First-principles data

## Hf2CoIn (space group C2/m)
r2SCAN results
g(EF): 0.76 per eV per atom

## Mn2Pd3Pt (space group Cmmm)
r2SCAN results
g(EF): 0.35 per eV per atom